DFT results

compound, symmetry, theory, remark, result
SiTe3, P4/mmm, SCAN+rVV10, -, cell volume V 113.1 Å³; number of formula units Z 1
HfN4Si2, "R3m, rhombohedral", AM05, -, cell volume V (hexagonal axes) 421.0 Å³; number of formula units Z 6; volume per atom 10.02 Å³
HfSnGe4Si2O16, Cm, MACE-MPA-0 (machine-learned potential), -, cell volume V (48 atoms) 477.8 Å³; volume per atom 9.954 Å³
BaO6SnTiZr, "P4mm, tetragonal", PBEsol, -, cell volume V 136.7 Å³; number of formula units Z 1; volume per atom 13.67 Å³
boron subphosphide, "R-3m, rhombohedral", r2SCAN, -, "cell volume V (hexagonal axes, 42 atoms) 366.0 Å³"
cadmium germanium arsenide, "P-4m2, tetragonal", LDA, -, cell volume V (4 atoms) 97.51 Å³
cesium sodium bromide CsNaBr2, "P4/nmm, tetragonal", r2SCAN, -, cell volume V (8 atoms) 307.0 Å³
hafnium zirconium selenide Hf2ZrSe6, "C2/m, monoclinic", r²SCAN+D3(BJ), -, cell volume V 454.2 Å³; number of formula units Z 2; volume per atom 25.23 Å³
Co2Li11, I-43m, PBEsol, not the ground state, cell volume V 823.6 Å³; number of atoms in the cell 52
Cd6SeTe5, Cm, Stillinger-Weber (force field), -, cell volume V 788.6 Å³; number of atoms in the cell 24
intermetallic Cs3RbAu2Bi2, "Pm, monoclinic", r²SCAN+SOC, -, cell volume V 347.8 Å³; number of formula units Z 1
NBBF, "R32, rhombohedral", r²SCAN+rVV10, -, cell volume V (hexagonal axes) 254.1 Å³; number of atoms in the cell 27; volume per atom 9.410 Å³
lanthanum yttrium phosphide La3YP4, "Pm-3m, cubic", PBEsol, -, cell volume V 204.5 Å³; number of formula units Z 1
Na5InO4, Pbca, r2SCAN, -, cell volume V (80 atoms) 1204 Å³; volume per atom 15.05 Å³
intermetallic Zr4Zn3In, "P4/mmm, tetragonal", HSE06, -, cell volume V (Z = 1) 155.1 Å³
intermetallic NbTaCo3Ir, "R3m, rhombohedral", MACE-MPA-0 (machine-learned potential), -, cell volume V (hexagonal axes) 244.0 Å³; number of atoms in the cell 18